DFT results

Calculations on the 121Sb Mössbauer spectrum of YAgSb2 (P4/nmm) with DFT-r2SCAN yield a ⟨δ⟩ relative to InSb of -0.07 mm/s.
Calculations on recoil-free γ-ray resonance absorption by antimony-121 in Sb5 Sr1 (C2/m) with r2SCAN+rVV10 yield a ⟨δ⟩ relative to InSb of -2.22 mm/s.
Calculations on recoil-free γ-ray resonance absorption by antimony-121 in Au3 Ba2 Mn1 Sb4 (P-4m2) with r2SCAN+rVV10 yield a ⟨δ⟩ relative to InSb of -0.30 mm/s.
Calculations on recoil-free γ-ray resonance absorption by antimony-121 in Sb2 Sc1 V2 Zr1 (I4mm) with DFT-r2SCAN yield a ⟨δ⟩ relative to InSb of 2.41 mm/s.
Calculations on recoil-free γ-ray resonance absorption by antimony-121 in Ca2 Pd3 Rh1 Sb4 (P-4m2) with DFT-r2SCAN yield a ⟨δ⟩ relative to InSb of 0.45 mm/s.
With r2SCAN+rVV10, we obtain for recoil-free γ-ray resonance absorption by antimony-121 in La3 Mg2 Sb6 (C2/m) a ⟨δ⟩ relative to InSb of 0.17 mm/s.
With r2SCAN+rVV10, we obtain for recoil-free γ-ray resonance absorption by antimony-121 in As1 Ba5 O1 Sb2 (Cmc21) a ⟨δ⟩ relative to InSb of 0.87 mm/s.
Calculations on the 121Sb Mössbauer spectrum of Au3BiSb (P-1) with DFT-r2SCAN yield a ⟨δ⟩ relative to InSb of -3.32 mm/s.
With r2SCAN+rVV10, we obtain for recoil-free γ-ray resonance absorption by antimony-121 in S1 Sb2 (P-3m1) a ⟨δ⟩ relative to InSb of -4.41 mm/s.